Computed values

Within r2SCAN meta-GGA, amorphous B₄₀Ti₁₀W₅₀ (remark: a learned potential made the glass; not converged) is found to have a thermopower at 300 K of -1.2 μV/K. Within r2SCAN meta-GGA, amorphous Mg₆₁Ta₃₂Ni₇ (remark: a learned potential made the glass; the alloy has partly unmixed; some cells are partly ordered; not converged) is found to have a thermopower at 300 K of 3.0 μV/K.